Calculated properties

RbKO8Br2 (R3m) | DFT (LDA) | volume of the conventional unit cell (hexagonal axes, 36 atoms) 641.0 Å³
SrAuIn2Ge (I4mm) | r²SCAN+SOC | unit cell volume (10 atoms) 245.0 Å³
Hf2Mo (C2/m) | PET-OMat-S (machine-learned potential) | conventional cell volume (6 atoms) 120.0 Å³
Pb4MgS5 (R-3m) | MACE-MPA-0 (machine-learned potential) | volume of the unit cell (hexagonal axes, 30 atoms) 758.3 Å³
NbMnRh14 (P4/mmm) | DFT (r2SCAN) | volume of the conventional unit cell 223.2 Å³ | number of formula units Z 1 | volume per atom 13.95 Å³
HfMo15C8 (P1) | DFT (r2SCAN) | conventional cell volume 302.2 Å³ | number of formula units Z 1
low-cristobalite AlPO4 (C2221) | DFT (r2SCAN) | cell volume V (24 atoms) 353.4 Å³ | volume per atom 14.72 Å³
Ca5Al9 (R-3m) | DFT (r2SCAN) | cell volume (hexagonal axes, 42 atoms) 945.0 Å³
In2Ga4TeS3Se2 (Cm) | MACE-MPA-0+D3(BJ) (machine-learned potential) | cell volume V (24 atoms) 620.2 Å³ | volume per atom 25.84 Å³
CuCd4As3 (P-6m2) | MACE-MPA-0 (machine-learned potential) | unit cell volume (Z = 1) 190.2 Å³
Na16W5Mo3O32 (P222) | DFT (r2SCAN) | volume of the conventional unit cell 841.7 Å³ | number of atoms in the cell 56 | volume per atom 15.03 Å³
GaB3N2P2 (Imm2) | rev-vdW-DF2 | unit cell volume 218.4 Å³ | number of formula units Z 2
dimolybdenum carbide (P-3m1) | PET-MAD-S 1.6 (machine-learned potential) | unit-cell volume 37.69 Å³ | number of formula units Z 1
half-Heusler ScPdSb | DFT-PBEsol | cell volume 248.8 Å³ | number of formula units Z 4 | volume per atom 20.73 Å³
Pd4AuCu (P4/mmm) | DFT (r2SCAN) | cell volume V (6 atoms) 88.69 Å³
PbFe2I6 (C2/m) | rVV10 | volume of the conventional unit cell (Z = 2) 648.2 Å³ | volume per atom 36.01 Å³
Na4Mg2SeS3 (Fmm2) | DFT (r2SCAN) | unit-cell volume 1013 Å³ | number of formula units Z 4
gallium tribromide (P21/c) | hybrid DFT (HSE06) | unit cell volume 680.3 Å³ | number of formula units Z 4
strontium tetraborate (Pmn21) | BLYP | unit cell volume 212.4 Å³ | number of formula units Z 2
MnZrTe3 (R-3) | r²SCAN+rVV10 | volume of the conventional unit cell (hexagonal axes, 30 atoms) 860.7 Å³ | volume per atom 28.69 Å³
MgSn(BO3)2 (R-3) | DFT (r2SCAN) | cell volume V (hexagonal axes, Z = 3) 287.7 Å³
Ga7P3Sb4 (R3m) | DFT-PBEsol | volume of the conventional unit cell (hexagonal axes, 42 atoms) 1043 Å³ | volume per atom 24.83 Å³
NaAsF4 (R-3m) | DFT-PBE | unit cell volume (hexagonal axes) 236.9 Å³ | number of formula units Z 3
PdTh2Te6 (Pm) | r²SCAN+rVV10 | unit cell volume (9 atoms) 284.2 Å³ | volume per atom 31.58 Å³